[rev-vdW-DF2] Nb₂ZrSeTe₅ (#156): unit cell volume (Z = 1) = 237.9 Å³
[DFT-PBEsol] RuZrTaN₂ (#160): unit cell volume (hexagonal axes, Z = 3) = 181.5 Å³
[hybrid DFT (HSE06)] CaPdAlSi₂ (#119): unit cell volume (10 atoms) = 175.6 Å³
[SevenNet-l3i5 (machine-learned potential)] Li₂TaNbS₆ (#83): unit cell volume = 206.1 Å³, number of atoms in the cell = 10, volume per atom = 20.61 Å³
[DFT (r2SCAN)] YGaO3 (P63/mmc): unit cell volume (10 atoms) = 124.0 Å³
[MACE-MPA-0 (machine-learned potential)] NiCu₆ (#2): unit cell volume (Z = 1) = 82.96 Å³
[PET-OMat-S (machine-learned potential)] CdMnSb2 (P4/nmm): unit cell volume (8 atoms) = 185.9 Å³
[MACE-MPA-0 (machine-learned potential)] AsAl₃N₄ (#215): unit cell volume = 97.06 Å³, number of atoms in the cell = 8, volume per atom = 12.13 Å³
[hybrid DFT (HSE06)] TiTaMoAl (#216): unit cell volume = 258.2 Å³, number of formula units Z = 4
[optB86b-vdW] Sc₃InN₄ (#221): unit cell volume = 93.90 Å³, number of formula units Z = 1, volume per atom = 11.74 Å³
[r2SCAN+rVV10] WP2 (Cmc21): unit cell volume (12 atoms) = 176.3 Å³
[DFT-PBEsol] Cs₃TaSe₂Po₂ (#42): unit cell volume = 1429 Å³, number of formula units Z = 4, volume per atom = 44.67 Å³
[DFT-PBEsol] Li6TeO6 (R-3) (remark: doubtful): unit cell volume (hexagonal axes, Z = 3) = 408.2 Å³
[DFT-PBEsol] SnC (tin carbide) (#186): unit cell volume (Z = 6) = 193.0 Å³, volume per atom = 16.09 Å³
[PET-MAD-S 1.6 (machine-learned potential)] InGaSb₂ (#156): unit cell volume = 127.9 Å³, number of formula units Z = 1, volume per atom = 31.98 Å³
[PET-OMat-S+D3(BJ) (machine-learned potential)] Mg₃InAlS₆ (#160): unit cell volume (hexagonal axes) = 713.9 Å³, number of atoms in the cell = 33, volume per atom = 21.63 Å³
[DFT-PBEsol] BaCaLaNbO₆ (#8): unit cell volume = 297.7 Å³, number of atoms in the cell = 20
[mBEEF] Ti₂WAl₃ (#65): unit cell volume = 184.8 Å³, number of atoms in the cell = 12
[DFT (r2SCAN)] NaH₂I (#59) (remark: doubtful: two programs disagree under PBEsol): unit cell volume (8 atoms) = 211.7 Å³
[GFN1-xTB (tight binding)] InGa₂P₃ (#146): unit cell volume (hexagonal axes) = 843.8 Å³, number of formula units Z = 6
[DFT (r2SCAN)] BaZn₄O₅ (#36): unit cell volume = 548.8 Å³, number of formula units Z = 4
[hybrid DFT (HSE06)] ordered AlSb₀.₅P₀.₅ (#122): unit cell volume (32 atoms) = 825.0 Å³
[r2SCAN+U] Cu2CoGaO4 (P-3m1): unit cell volume = 82.80 Å³, number of formula units Z = 1
[rigid-ion Morse (force field)] SrFe₂TiO₆ (#155): unit cell volume (hexagonal axes) = 342.5 Å³, number of formula units Z = 3, volume per atom = 11.42 Å³
[DFT-PBEsol] B20 chromium monogermanide (#198): unit cell volume = 103.8 Å³, number of formula units Z = 4
[SCAN] vacancy-ordered double perovskite rubidium hexabromotellurate (#225): unit cell volume = 1262 Å³, number of atoms in the cell = 36
[SevenNet-0 (machine-learned potential)] Cd₂BiSbO₆ (#148): unit cell volume (hexagonal axes, Z = 3) = 428.8 Å³
[r2SCAN+rVV10] CdZnAsI (#160): unit cell volume (hexagonal axes) = 345.8 Å³, number of atoms in the cell = 12
[DFT (r2SCAN)] Rb3As (P63/m): unit cell volume (Z = 2) = 405.4 Å³, volume per atom = 50.68 Å³
[HSE06+D3(BJ)] ZrTiPSe₂ (#10): unit cell volume = 192.9 Å³, number of atoms in the cell = 10
[MACE-MPA-0 (machine-learned potential)] ZrTi₂V₆Mn₃ (#71): unit cell volume (Z = 2) = 332.0 Å³
[DFT (r2SCAN)] La₄CS₃ (#13): unit cell volume (Z = 2) = 394.9 Å³